{"compound": "trigonal Li4 P2 S1 Zn2", "space_group": "P-3m1, trigonal", "method": "r2SCAN+D4", "unit cell volume (9 atoms) [Å³]": 140.6, "volume per atom [Å³]": 15.62}
{"compound": "trigonal Ca3 Nb2 O9 Sr1", "space_group": "P-3m1, trigonal", "method": "PBEsol", "cell volume V [Å³]": 222.5, "number of formula units Z": 1}
{"compound": "rhombohedral ordered In0.5Ga0.5Se0.5Te0.5", "space_group": "R3m, rhombohedral", "method": "LDA", "volume of the unit cell (hexagonal axes) [Å³]": 345.4, "number of atoms in the cell": 12}
{"compound": "triclinic Ag2 F8 Ir1 Pd1", "space_group": "P-1, triclinic", "method": "r2SCAN", "conventional cell volume [Å³]": 176.6, "number of atoms in the cell": 12, "volume per atom [Å³]": 14.72}
{"compound": "triclinic C6H6AlIO2", "space_group": "P-1, triclinic", "method": "r2SCAN+D3(BJ)", "unit cell volume (Z = 2) [Å³]": 387.6, "volume per atom [Å³]": 12.11}
{"compound": "trigonal F1 K2 O2 Ru1", "space_group": "P-3m1, trigonal", "method": "r2SCAN", "cell volume V [Å³]": 83.95, "number of formula units Z": 1}
{"compound": "LiTiF4", "space_group": "I41/a", "method": "r2SCAN", "volume of the conventional unit cell [Å³]": 236.9, "number of formula units Z": 4}
{"compound": "CsSbCl4", "space_group": "C2/m", "method": "vdW-DF3-opt2", "cell volume (24 atoms) [Å³]": 722.4, "volume per atom [Å³]": 30.10}
{"compound": "RbLi6Te", "space_group": "P4/mmm", "method": "PBEsol", "conventional cell volume [Å³]": 232.9, "number of formula units Z": 1}
{"compound": "cubic CsCdCl3", "space_group": "Pm-3m", "method": "PET-OMat-S (machine-learned potential)", "conventional cell volume [Å³]": 151.5, "number of formula units Z": 1}
{"compound": "Si2CGe", "space_group": "P-4m2", "method": "r2SCAN", "unit cell volume [Å³]": 60.30, "number of formula units Z": 1}
{"compound": "monoclinic Cd5 S1 Se4", "space_group": "C2/m, monoclinic", "method": "PBEsol", "cell volume V [Å³]": 437.2, "number of formula units Z": 2}